Calculated properties

Formula, Space group, Theory, Result
KTcAuH9, Imm2, DFT (r2SCAN), cell volume (24 atoms) 291.4 Å³; volume per atom 12.14 Å³
tetragonal SrCuSeF, P4/nmm, DFT (r2SCAN), unit cell volume (Z = 2) 145.1 Å³; volume per atom 18.14 Å³
3R-AgGaO2, -, hybrid DFT (HSE06), "cell volume V (hexagonal axes, Z = 3) 144.4 Å³; volume per atom 12.03 Å³"
hexagonal YPd2Sn, P63/mmc, PET-MAD-S 1.6 (machine-learned potential), unit cell volume 161.4 Å³; number of atoms in the cell 8